Q: What does r2SCAN with HSE06 band edges give for a copper antisite on the silicon site (Cu(Si)) in orthorhombic Cu8SiSe6 (remark: further charges may be stable; By its imaginary polar vibration the perfect crystal would distort at 0 K, and these numbers are for the undistorted form)?
A: The reorganization energy for hole capture by the q = -2 defect is 0.16 eV, the mean energy of the phonons coupled to hole capture by a centre of charge -2 is 12 meV and the S (Huang–Rhys, lower bound) for h⁺ capture at q = -2 is 13.0.

Task: estimate the r2SCAN+rVV10 result for glassy TiO2-HfO2-Nb2O5-SiO2 (molar ratio 68.4:15:7:9.6) (remark: a learned potential made the glass).
Answer: 300 K min. thermal conductivity (Cahill-Pohl) 1.1 W/mK, Cahill–Pohl κ_min(T → ∞) 1.3 W/mK, longitudinal elastic wave speed 5.97 km/s and shear wave speed 3.13 km/s

Task: estimate the r²SCAN result for Ni6Mo2P3 (Pmmn) (remark: metallic, and in good metals electrons carry most of the heat).
Answer: bulk modulus divided by modulus of rigidity 2.91, longitudinal sound velocity 6.46 km/s, sound velocity vT (shear mode) 3.14 km/s, Debye velocity 3.53 km/s, ΘD 465 K and κ_min 1.4 W/mK

Q: What does r²SCAN give for the (001) surface of La5Ti2O12 (C2/m) (ending in LaO2 over 2 O and, on the other side, ending in La over 2 O)?
A: The surface energy averaged over both terminations is 0.97 J/m² and the mean tensile surface stress τ (in-plane average) is 0.4 N/m.

Task: estimate the r2SCAN+rVV10 result for KPb2C2O6F (P63/mmc).
Answer: magnetic moment 0.0 μB per atom

Q: What does r²SCAN give for BiAu2Pd5 (I4/mmm)?
A: The ⟨V_Bader⟩(Pd) is 15.9 Å3, the ⟨V_Bader⟩(Au) is 17.7 Å3 and the ⟨V_Bader⟩(Bi) is 18.4 Å3.

Q: What does r²SCAN give for Au3AgSr4 (Pmm2)?
A: The 11 component of the elastic stiffness tensor in Voigt notation is 54.9 GPa, the 12 component of the elastic stiffness tensor in Voigt notation is 32.3 GPa, the 13 component of the elastic stiffness tensor in Voigt notation is 25.8 GPa, the 22 component of the elastic stiffness tensor in Voigt notation is 62.3 GPa, the 23 component of the elastic stiffness tensor in Voigt notation is 30.0 GPa and the 33 component of the elastic stiffness tensor in Voigt notation is 60.9 GPa.

Q: What does r²SCAN give for Ca2Au (I4/mmm) (on the lattice of Ca2Rh)?
A: The bulk resistivity × MFP, c direction is 12.71 10⁻¹⁶ Ω m².